r2SCAN+rVV10 gives cubic IrAs$_3$ in Im$\bar{3}$, no. 204 a unit cell volume (Z = 8) of 612.2 Å³.

DFT (PBEsol) predicts that rhombohedral BaSrF$_2$Cl$_2$ in R$\bar{3}$m, no. 166 has a unit cell volume (hexagonal axes) of 443.9 Å³ and a number of formula units Z of 3.

DFT (PBE) predicts that rhombohedral CaZnNI in R3m, no. 160 has a unit-cell volume (hexagonal axes) of 238.9 Å³, a number of atoms in the cell of 12 and a volume per atom of 19.90 Å³.

DFT (r2SCAN) predicts that tetragonal TiV$_2$N in P4/nmm, no. 129 has a volume of the unit cell of 94.56 Å³ and a number of formula units Z of 2.